LuBiTe (space group P4/nmm, no. 129)
functional: rev-vdW-DF2
calculated band gap: 0.00 eV